{"formula": "intermetallic Sc₃VRu₄", "sg": "R3̄m", "case": "-0.75% biaxial strain parallel to (0001)", "xc": "OFR2", "electronic density of states near the Fermi level (within about 0.2 eV) [states/eV per atom]": 0.580}